DFT results

| compound | space group | system | functional | remark | result |
|---|---|---|---|---|---|
| rock-salt TiC | Fm-3m | dilute Pd solute | r²SCAN | it replaces Ti; with a chemical potential of -1.96 eV for the replaced atom | solution enthalpy referenced to the pure solute element 3.19 eV |
| CaNiN2 | Ibam | - | r²SCAN | - | density 3.24 g/cm3; E<sub>compound</sub> − E<sub>competing</sub> phases 105 meV/atom; cohesive energy (E<sub>coh</sub>) 4.55 eV per atom; total density of states (TDOS) at E<sub>F</sub> 0.11 per eV per atom |
| Tc<sub>3</sub>Ir | P6<sub>3</sub>/mmc | - | the RPA on formation and cohesion (on r²SCAN's orbitals) | - | cohesive energy E<sub>coh</sub> from ACFDT-RPA 7.26 eV per atom; RPA formation energy -0.253 eV per atom |
| CrP<sub>2</sub>Se<sub>6</sub> | R3 | -1.5% (0001) biaxial strain | r²SCAN+rVV10 | - | ε<sub>zz</sub> (z normal to the (0001) plane) 0.730 % |
| YBiO<sub>4</sub> | P2<sub>1</sub>/c | - | r²SCAN | - | ε<sub>∞</sub> 5.37; vibrational part of the static dielectric constant 13.5; index of refraction 2.32; birefringence δ 0.126; reflectivity below the band gap 0.158; electronic polarizability 11.4 Å³ per formula unit |
| Na<sub>6</sub>ZrO<sub>5</sub> | I4mm | - | HSE | - | calculated lowest direct bandgap 4.12 eV; calculated band gap including spin-orbit coupling 4.12 eV |
| GdZn<sub>2</sub> | Imma | - | r²SCAN | - | real part of the relative permittivity at 633 nm -6.2; Im(ε) at 633 nm 16 |
| Rb2KWS4 | I-4 | - | r²SCAN+rVV10 | - | magnitude of the W spin magnetic moment with spin-orbit coupling 0.42 Bohr magnetons |
| Cd<sub>4</sub>Al<sub>6</sub>O<sub>12</sub>Se | I-43m | - | r²SCAN | - | rigidity modulus 34.1 GPa; E 92.6 GPa; Poisson's ratio (μ) 0.36; density 4.16 g/cm3; bulk modulus 108 GPa; universal anisotropic index 0.25 |
| PrCu₄Al₈ | #139 | - | r²SCAN | - | ratio of absorption cross-section to particle volume for a small sphere suspended in water at wavelengths of 400 to 700 nm 9.1 μm²/μm³; ratio of absorption cross-section to particle volume for a small sphere suspended in water at wavelengths of 700 to 1350 nm 3.6 μm²/μm³ |
| ZnCN2 | I-42d | at 2 GPa | r²SCAN | - | lowest Γ-point phonon frequency excluding acoustic modes (imaginary reported as negative) 54.01 cm⁻¹ |
| CsNaMg<sub>2</sub>As<sub>2</sub> | P4mm | - | r²SCAN | - | calculated direct gap E<sub>g</sub>,dir 1.288 eV |